- HfZrSnS6 (Cm): r2SCAN+D3(BJ) minimum optical phonon frequency ω_min at the Γ point (imaginary modes negative) 50.58 cm⁻¹
- In2Ga2AsSb3 (P-4m2): PET-OMAD-S (machine-learned potential) minimum optical phonon frequency ω_min at the Γ point (imaginary modes negative) 42.29 cm⁻¹